Compound  Method  Remark  Cahill-Pohl minimum thermal conductivity at 300 K [W/mK]  Cahill–Pohl κ_min(T → ∞) [W/mK]  Longitudinal sound speed cL [km/s]  Transverse sound speed cT [km/s]
amorphous Al62Ba20Si18 oxynitride with 34% N  r2SCAN+rVV10  a learned potential made the glass  1.1  1.3  6.38  3.52
amorphous Ge25As14Se55Te6  r2SCAN+rVV10  a learned potential made the glass; its conductivities tend to be high  0.27  0.28  2.30  1.25
amorphous Ti88Pb12 oxide  r2SCAN+rVV10  a learned potential made the glass  1.0  1.2  5.32  2.80
melt-quenched amorphous Si0.71Na0.19Al0.1O1.67  r2SCAN+rVV10  a learned potential made the glass; the cells have voids  0.96  1.1  5.28  3.21
melt-quenched amorphous Ti0.45Ta0.38Ba0.17O2.02  r2SCAN+rVV10  a learned potential made the glass  0.79  0.86  4.26  2.28
melt-quenched amorphous Ge-Te-In (30 at.% Te and 20 at.% In, balance Ge)  r2SCAN+rVV10  a learned potential made the glass; its conductivities tend to be high  0.40  0.42  3.27  1.84
melt-quenched amorphous silicon zirconium oxynitride (Si0.95Zr0.05ON0.667)  r2SCAN+rVV10  a learned potential made the glass; the cells have voids  1.2  1.5  7.26  4.23
amorphous Y2Si2O7  r2SCAN+rVV10  a learned potential made the glass  1.0  1.2  5.67  3.04
melt-quenched amorphous Ge0.45Te0.39Se0.16  r2SCAN+rVV10  a learned potential made the glass; its conductivities tend to be high  0.31  0.31  2.56  1.43
melt-quenched amorphous Si0.76Na0.24O1.64  r2SCAN+rVV10  a learned potential made the glass; the cells have voids  0.99  1.1  5.38  3.27
melt-quenched amorphous Te0.72Ge0.15Sb0.13  r2SCAN+rVV10  a learned potential made the glass; its conductivities tend to be high  0.24  0.24  2.25  1.21
melt-quenched amorphous hafnium zirconium aluminum oxynitride (Hf0.5Zr0.34Al0.16O1.326N0.396)  r2SCAN+rVV10  a learned potential made the glass  1.0  1.2  5.49  2.81
amorphous Zn80In20 oxide  r2SCAN+rVV10  a learned potential made the glass  0.92  1.0  5.09  2.43
a-Hf–Ti–Y–O (18.8 at.% Hf, 10.3 at.% Ti, 5.1 at.% Y and 65.8 at.% O)  r2SCAN+rVV10  a learned potential made the glass  0.94  1.1  4.91  2.56